First-principles data

CrAsO4 (chromium arsenate) [Cmmm]
functional: r²SCAN+U
ΔEf: -1.81 eV atom⁻¹
experiment: CrAsO4 (phase not stated): formation enthalpy = -1.8347 eV/atom (298.15 K)

Ti2GaN [P63/mmc]
functional: r²SCAN, from the optical spectrum
intraband plasma frequency: 3.77 eV

Sr3NBi [Pm-3m]
functional: PBEsol
bulk elastic modulus: 48 GPa

TiFeN2 [R-3m]
functional: r2SCAN
rigidity modulus: 144 GPa
E: 364 GPa

Li2BC [R-3m]
functional: r²SCAN+rVV10
calculated VBM–CBM gap: 0.00 eV

GaAsCl8 [F-43m]
functional: r²SCAN+D4
ΔEf: -0.92 eV atom⁻¹

Fe2BiAcO6 [R3]
functional: r²SCAN+rVV10
maximum on-site magnetic moment: 3.78 Bohr magnetons
volume magnetization μ0M: 0.00 T
energy advantage of parallel spin alignment over the best alternative arrangement: -325 meV per magnetic atom

hcp Mg [P63/mmc]
functional: PBEsol
D(E) averaged from about 0.4 eV below to about 0.4 eV above EF: 0.381 states/eV per atom